{"compound": "Y6Pd2Sn", "space_group": "Immm", "method": "r2SCAN", "magnetic moment per formula unit [μB]": 0.00}
{"compound": "CuBa2O3", "space_group": "Immm, orthorhombic", "method": "r2SCAN+rVV10", "net moment per formula unit [μB]": 0.00}
{"compound": "2-manganese tetraphosphide", "space_group": "P-1, triclinic", "method": "rev-vdW-DF2", "magnetic moment [μB per formula unit]": 0.00}
{"compound": "VTa2S2Se4", "space_group": "P3m1, trigonal", "method": "r2SCAN", "remark": "another spin order may be lower", "total magnetic moment per formula unit [μB]": 2.62}
{"compound": "Co4Ni2Pt3", "space_group": "C2/m", "method": "PBEsol", "remark": "another spin order may be lower", "net moment [μB/formula unit]": 9.23}
{"compound": "AlSc3La4O12", "space_group": "P21/c, monoclinic", "method": "r2SCAN", "total spin moment per formula unit [μB]": 0.00}
{"compound": "Mo2BaO6", "space_group": "Pnma, orthorhombic", "method": "r2SCAN", "total magnetic moment [μB per formula unit]": 0.00}
{"compound": "brownmillerite-type dicalcium ferrite", "method": "r2SCAN0", "remark": "in its own antiferromagnetic order", "total spin moment [μB/formula unit]": 0.00}
{"compound": "CuPd2Cr", "space_group": "P4/mmm, tetragonal", "method": "r2SCAN", "total spin moment per formula unit [μB]": 0.00}
{"compound": "CuAgAsO4", "space_group": "I-4, tetragonal", "method": "rev-vdW-DF2", "remark": "other calculations of this phase find no net moment", "magnetic moment [μB/formula unit]": 0.98}
{"compound": "CeTe2Br2", "space_group": "C2/m, monoclinic", "method": "r2SCAN+rVV10", "total magnetic moment [μB per formula unit]": 0.00}
{"compound": "CoFe2LaC", "space_group": "P4/mmm, tetragonal", "method": "r2SCAN+SOC", "remark": "another spin order may be lower", "total spin moment per formula unit [μB]": 6.01}
{"compound": "Pb2RbBr5", "space_group": "I4/mcm, tetragonal", "method": "HSEsol", "magnetic moment per formula unit [μB]": 0.00}
{"compound": "Ni4LiNa3F12", "space_group": "Pm, monoclinic", "method": "r2SCAN", "magnetic moment [μB per formula unit]": 0.00}
{"compound": "Fe4MnVSi2", "space_group": "R-3m, rhombohedral", "method": "r2SCAN", "magnetic moment per formula unit [μB]": 4.0}
{"compound": "cobalt disulphide (CoS2)", "space_group": "P42/nmc, tetragonal", "method": "r2SCAN+rVV10", "total magnetic moment [μB/formula unit]": 0.00}